Q: What does HSE06+SOC give for positive charge carriers (holes) in Sr₂CaV₂O₈ in R3̄m, #166?
A: The Seebeck coefficient (1e+18 cm⁻³ doping, 600 K) is 800 uV/K, the Seebeck coefficient (1e+19 cm⁻³ doping, 600 K) is 601 uV/K, the Seebeck coefficient (1e+20 cm⁻³ doping, 600 K) is 404 uV/K and the Seebeck coefficient (1e+21 cm⁻³ doping, 600 K) is 216 uV/K.

Task: estimate the HSE06+SOC result for positive charge carriers (holes) in parakeldyshite (Na₂ZrSi₂O₇).
Answer: Seebeck coefficient (1e+18 cm⁻³ doping, 600 K) 744 uV/K, Seebeck coefficient (1e+19 cm⁻³ doping, 600 K) 545 uV/K, Seebeck coefficient (1e+20 cm⁻³ doping, 600 K) 347 uV/K and Seebeck coefficient (1e+21 cm⁻³ doping, 600 K) 155 uV/K

Task: estimate the HSE06+SOC result for conduction electrons in InGaN₂ in Pmc2₁, #26.
Answer: Seebeck coefficient (1e+18 cm⁻³ doping, 600 K) -332 uV/K, Seebeck coefficient (1e+19 cm⁻³ doping, 600 K) -153 uV/K and Seebeck coefficient (1e+20 cm⁻³ doping, 600 K) -47 uV/K

Q: What does r²SCAN+SOC give for electrons in Ba3Ge2B6O16 in P-1?
A: The Seebeck coefficient (1e+18 cm⁻³ doping, 600 K) is -529 uV/K, the Seebeck coefficient (1e+19 cm⁻³ doping, 600 K) is -333 uV/K, the Seebeck coefficient (1e+20 cm⁻³ doping, 600 K) is -152 uV/K and the Seebeck coefficient (1e+21 cm⁻³ doping, 600 K) is -35 uV/K.

Q: What does HSE06+SOC give for electrons in La2Si4CN6 in Pnma?
A: The Seebeck coefficient (1e+18 cm⁻³ doping, 600 K) is -633 uV/K, the Seebeck coefficient (1e+19 cm⁻³ doping, 600 K) is -436 uV/K, the Seebeck coefficient (1e+20 cm⁻³ doping, 600 K) is -243 uV/K and the Seebeck coefficient (1e+21 cm⁻³ doping, 600 K) is -75 uV/K.

Q: What does HSE06+SOC give for electrons in KBiSe2 in R-3m?
A: The Seebeck coefficient (1e+18 cm⁻³ doping, 600 K) is -452 uV/K, the Seebeck coefficient (1e+19 cm⁻³ doping, 600 K) is -261 uV/K and the Seebeck coefficient (1e+20 cm⁻³ doping, 600 K) is -106 uV/K.

Task: estimate the r²SCAN+SOC result for electrons in CuP2 in P21/c (remark: The undoped crystal's own electrons and holes change the coefficient by 10 μV/K or more up to 10¹⁸ per cm³ at 900 K, and the second set's often at heavier doping and lower temperature too. Those values hang on the gap, and on giving electrons and holes the same relaxation time. r2SCAN usually makes a gap too narrow. HSE06 gives these bands a gap of 1.52 eV).
Answer: Seebeck coefficient (1e+18 cm⁻³ doping, 600 K) -630 uV/K, Seebeck coefficient (1e+19 cm⁻³ doping, 600 K) -432 uV/K, Seebeck coefficient (1e+20 cm⁻³ doping, 600 K) -240 uV/K and Seebeck coefficient (1e+21 cm⁻³ doping, 600 K) -109 uV/K

Task: estimate the HSE06+SOC result for conduction electrons in Te₂SeO₇ in Pmn2₁, #31.
Answer: Seebeck coefficient (1e+18 cm⁻³ doping, 600 K) -734 uV/K, Seebeck coefficient (1e+19 cm⁻³ doping, 600 K) -536 uV/K, Seebeck coefficient (1e+20 cm⁻³ doping, 600 K) -339 uV/K and Seebeck coefficient (1e+21 cm⁻³ doping, 600 K) -150 uV/K

Q: What does r²SCAN+SOC give for electrons in NbVO5 in Pnma?
A: The Seebeck coefficient (1e+18 cm⁻³ doping, 600 K) is -609 uV/K, the Seebeck coefficient (1e+19 cm⁻³ doping, 600 K) is -412 uV/K, the Seebeck coefficient (1e+20 cm⁻³ doping, 600 K) is -223 uV/K and the Seebeck coefficient (1e+21 cm⁻³ doping, 600 K) is -88 uV/K.

Task: estimate the HSE06+SOC result for positive charge carriers (holes) in Ba₂Cu₂TeSF₂ in P4mm, #99.
Answer: Seebeck coefficient (1e+18 cm⁻³ doping, 600 K) 590 uV/K, Seebeck coefficient (1e+19 cm⁻³ doping, 600 K) 392 uV/K, Seebeck coefficient (1e+20 cm⁻³ doping, 600 K) 203 uV/K and Seebeck coefficient (1e+21 cm⁻³ doping, 600 K) 85 uV/K

Q: What does r²SCAN+SOC give for positive charge carriers (holes) in Zn₂TeSe in R3m, #160 (remark: The undoped crystal's own electrons and holes change the coefficient by 10 μV/K or more up to 10¹⁸ per cm³ at 900 K, and the second set's often at heavier doping and lower temperature too. Those values hang on the gap, and on giving electrons and holes the same relaxation time. r2SCAN usually makes a gap too narrow. HSE06 gives these bands a gap of 1.26 eV)?
A: The Seebeck coefficient (1e+18 cm⁻³ doping, 600 K) is 487 uV/K, the Seebeck coefficient (1e+19 cm⁻³ doping, 600 K) is 294 uV/K, the Seebeck coefficient (1e+20 cm⁻³ doping, 600 K) is 136 uV/K and the Seebeck coefficient (1e+21 cm⁻³ doping, 600 K) is 50 uV/K.

Task: estimate the r²SCAN+SOC result for conduction electrons in La₂MgHfO₆ in P2₁/c, #14.
Answer: Seebeck coefficient (1e+18 cm⁻³ doping, 600 K) -776 uV/K, Seebeck coefficient (1e+19 cm⁻³ doping, 600 K) -577 uV/K, Seebeck coefficient (1e+20 cm⁻³ doping, 600 K) -379 uV/K and Seebeck coefficient (1e+21 cm⁻³ doping, 600 K) -180 uV/K

Q: What does r²SCAN+SOC give for electrons in AuO in C2/c (remark: The undoped crystal's own electrons and holes change the coefficient by 10 μV/K or more up to 10²¹ per cm³ at 300 K, up to 10²¹ at 600 K and up to 10²¹ at 900 K, and the second set's often at heavier doping and lower temperature too. Those values hang on the overlap, and on giving electrons and holes the same relaxation time. r2SCAN can close a real gap. HSE06 gives these bands a gap of 0.08 eV)?
A: The Seebeck coefficient (1e+18 cm⁻³ doping, 600 K) is -5 uV/K, the Seebeck coefficient (1e+19 cm⁻³ doping, 600 K) is -5 uV/K, the Seebeck coefficient (1e+20 cm⁻³ doping, 600 K) is -10 uV/K and the Seebeck coefficient (1e+21 cm⁻³ doping, 600 K) is -49 uV/K.

Task: estimate the HSE06+SOC result for conduction electrons in β-Li₃AsO₄.
Answer: Seebeck coefficient (1e+18 cm⁻³ doping, 600 K) -513 uV/K, Seebeck coefficient (1e+19 cm⁻³ doping, 600 K) -317 uV/K and Seebeck coefficient (1e+20 cm⁻³ doping, 600 K) -139 uV/K

Q: What does r²SCAN+SOC give for positive charge carriers (holes) in brookite TiO₂ in Pbca, #61?
A: The Seebeck coefficient (1e+18 cm⁻³ doping, 600 K) is 731 uV/K, the Seebeck coefficient (1e+19 cm⁻³ doping, 600 K) is 534 uV/K, the Seebeck coefficient (1e+20 cm⁻³ doping, 600 K) is 342 uV/K and the Seebeck coefficient (1e+21 cm⁻³ doping, 600 K) is 185 uV/K.

Q: What does HSE06+SOC give for conduction electrons in Ag₆SiO₄(SeO₄) in I4₁/amd, #141?
A: The Seebeck coefficient (1e+18 cm⁻³ doping, 600 K) is -513 uV/K, the Seebeck coefficient (1e+19 cm⁻³ doping, 600 K) is -318 uV/K and the Seebeck coefficient (1e+20 cm⁻³ doping, 600 K) is -138 uV/K.

Task: estimate the HSE06+SOC result for positive charge carriers (holes) in hexagonal antiperovskite Ba₃BiN.
Answer: Seebeck coefficient (1e+18 cm⁻³ doping, 600 K) 468 uV/K, Seebeck coefficient (1e+19 cm⁻³ doping, 600 K) 275 uV/K, Seebeck coefficient (1e+20 cm⁻³ doping, 600 K) 117 uV/K and Seebeck coefficient (1e+21 cm⁻³ doping, 600 K) 51 uV/K

Q: What does HSE06+SOC give for positive charge carriers (holes) in BiGeF₇ in P2₁, #4?
A: The Seebeck coefficient (1e+18 cm⁻³ doping, 600 K) is 627 uV/K, the Seebeck coefficient (1e+19 cm⁻³ doping, 600 K) is 430 uV/K, the Seebeck coefficient (1e+20 cm⁻³ doping, 600 K) is 238 uV/K and the Seebeck coefficient (1e+21 cm⁻³ doping, 600 K) is 89 uV/K.

Task: estimate the r²SCAN+SOC result for positive charge carriers (holes) in Ag₂In₂Te₃Se in C2, #5 (remark: The undoped crystal's own electrons and holes change the coefficient by 10 μV/K or more up to 10¹⁸ per cm³ at 600 K and up to 10¹⁹ at 900 K, and the second set's often at heavier doping and lower temperature too. Those values, of which some even have their sign reversed, hang on the gap, and on giving electrons and holes the same relaxation time. r2SCAN usually makes a gap too narrow. HSE06 gives these bands a gap of 0.79 eV).
Answer: Seebeck coefficient (1e+18 cm⁻³ doping, 600 K) 373 uV/K, Seebeck coefficient (1e+19 cm⁻³ doping, 600 K) 361 uV/K, Seebeck coefficient (1e+20 cm⁻³ doping, 600 K) 189 uV/K and Seebeck coefficient (1e+21 cm⁻³ doping, 600 K) 71 uV/K

Task: estimate the r²SCAN+SOC result for positive charge carriers (holes) in AgZn₃GaS₅ in P1, #1.
Answer: Seebeck coefficient (1e+18 cm⁻³ doping, 600 K) 690 uV/K, Seebeck coefficient (1e+19 cm⁻³ doping, 600 K) 492 uV/K, Seebeck coefficient (1e+20 cm⁻³ doping, 600 K) 297 uV/K and Seebeck coefficient (1e+21 cm⁻³ doping, 600 K) 122 uV/K

Q: What does HSE06+SOC give for conduction electrons in CdZnSeS in P3m1, #156?
A: The Seebeck coefficient (1e+18 cm⁻³ doping, 600 K) is -350 uV/K, the Seebeck coefficient (1e+19 cm⁻³ doping, 600 K) is -167 uV/K and the Seebeck coefficient (1e+20 cm⁻³ doping, 600 K) is -52 uV/K.

Task: estimate the HSE06+SOC result for electrons in Ba2GeS4 in Pnma.
Answer: Seebeck coefficient (1e+18 cm⁻³ doping, 600 K) -580 uV/K, Seebeck coefficient (1e+19 cm⁻³ doping, 600 K) -383 uV/K, Seebeck coefficient (1e+20 cm⁻³ doping, 600 K) -198 uV/K and Seebeck coefficient (1e+21 cm⁻³ doping, 600 K) -62 uV/K

Q: What does r²SCAN+SOC give for holes in CaAu2SnSe4 in I222?
A: The Seebeck coefficient (1e+18 cm⁻³ doping, 600 K) is 568 uV/K, the Seebeck coefficient (1e+19 cm⁻³ doping, 600 K) is 371 uV/K, the Seebeck coefficient (1e+20 cm⁻³ doping, 600 K) is 182 uV/K and the Seebeck coefficient (1e+21 cm⁻³ doping, 600 K) is 53 uV/K.

Q: What does r²SCAN+SOC give for conduction electrons in Bi₂Se₂S in R3m, #160 (remark: The undoped crystal's own electrons and holes change the coefficient by 10 μV/K or more up to 10¹⁹ per cm³ at 600 K and up to 10¹⁹ at 900 K, and the second set's often at heavier doping and lower temperature too. Those values hang on the gap, and on giving electrons and holes the same relaxation time. r2SCAN usually makes a gap too narrow. HSE06 gives these bands a gap of 0.38 eV)?
A: The Seebeck coefficient (1e+18 cm⁻³ doping, 600 K) is -150 uV/K, the Seebeck coefficient (1e+19 cm⁻³ doping, 600 K) is -202 uV/K and the Seebeck coefficient (1e+20 cm⁻³ doping, 600 K) is -90 uV/K.